DFT results

Compound	Symmetry	System	Functional	Remark	Result
GeSi2C2Sn	I-4m2	-	PBEsol	-	lowest zone-center optical phonon frequency (negative if imaginary) 117.6 cm⁻¹
cubic Cr3 Ir2 N1	P4132	-	r2SCAN	-	net magnetic moment μ 0.0 μ_B/atom
tetragonal Co1 Cu1 O4	I41md	P = 4 GPa	PBEsol	-	atomic volume 9 Å3/atom
monoclinic C3 V2 Zr2	C2/m	(100) surface plane, terminated by half a layer of C, with Zr beneath	r2SCAN	-	outward relaxation of surface C atoms relative to the slab center -0.21 Å
TiSi2(010) (Cmcm)/Sr3SiO(010) interface	-	-	r2SCAN+rVV10 with HSE06 band edges	this method failed a lab check: a barrier's change between two metals on one substrate	n-type Schottky barrier 0.75 eV; p-type Schottky barrier -0.06 eV
monoclinic F11 O1 V3	P21	-	r2SCAN+U+rVV10	-	highest spin moment in any atom-centred sphere 0.75 Bohr magnetons; mean spin splitting ⟨ΔEs⟩ of the filled bands (topmost 1 eV) 0.027 eV; mean spin splitting ⟨ΔEs⟩ of the empty bands (lowest 1 eV) 0.023 eV
LaSF	P4/nmm	-	r2SCAN	-	main component Vzz of the EFG tensor at La 1.42 ×10²¹ V/m²; lanthanum electric field gradient (EFG) asymmetry parameter 0.00; size of the La NMR quadrupolar coupling CQ 7.06 MHz; max. NQR freq. (La) 1.51 MHz; main component Vzz of the EFG tensor at S -2.38 ×10²¹ V/m²; sulfur electric field gradient (EFG) asymmetry parameter 0.00
monoclinic Hf1 Mg1 N3 Zr1	C2/m	-	r2SCAN	-	bulk modulus B 225 GPa